r²SCAN with spin–orbit coupling predicts that CoNi$_6$Pd in P4/mmm, tetragonal has a magnetocrystalline energy of -0.049 meV per magnetic atom and a spin-only saturation magnetization μ₀M_s of 0.88 T.